Simulation summary

TiO₂(110) [P4₂/mnm]/AgInS₂(101) interface; r²SCAN+rVV10; ideal work of separation (W_sep) 0.724 J m-2; d_min (film–substrate) 2.20 Å; interfacial dipole shift -0.611 eV
ZrW3N4 [Pm-3m]; DFT (r2SCAN); enthalpy of formation -0.28 eV/atom